Computed values

[r2SCAN, from the optical spectrum] tetragonal Al2Cd4Ba (I4/mmm): Drude plasma frequency = 5.80 eV
[r2SCAN, from the optical spectrum] Zr3C2Cl2 (P63mc): Drude plasma frequency = 3.53 eV
[r2SCAN, from the optical spectrum] cubic Os2ZrSc (Fm-3m): Drude plasma frequency = 6.22 eV
[r2SCAN, from the optical spectrum] rhombohedral Zr16Al3Ca2N21 (R3m): Drude plasma frequency = 5.10 eV
[r2SCAN, from the optical spectrum] orthorhombic Zn2IrSc3 (Cmmm): Drude plasma frequency = 3.99 eV